[HSE06] Ba₄B₁₁O₂₀F [#36]: formation enthalpy = -2.82 eV per atom
[r2SCAN] YSc₅Pt₆ [#65]: unscreened Drude plasma frequency ħω_p = 6.49 eV, minimum unscreened ħω_p over polarizations = 6.36 eV, lowest plasmon energy = 12.01 eV, LSPR quality factor −ε′/ε″ (λ = 633 nm) = 0.72, solar absorptivity of the opaque material = 35 %, T_lum (film thickness 10 nm) = 51 %
[r2SCAN] Sc2VInN [P4/mmm]: wavelength of the reflectance dip = 450 nm, reflectivity at the dip wavelength = 43 %
[r2SCAN+U] NiCr₂Ti₃(PO₄)₆ [#1]: n(Ni 3d) per atom summed over filled states = 8.2, normalized first moment of the occupied Ni 3d projected density of states about the VBM = -3.75 eV, n(Cr 3d) per atom summed over filled states = 4.3, normalized first moment of the occupied Cr 3d projected density of states about the VBM = -1.99 eV, n(Ti 3d) per atom summed over filled states = 1.9, normalized first moment of the occupied Ti 3d projected density of states about the VBM = -6.46 eV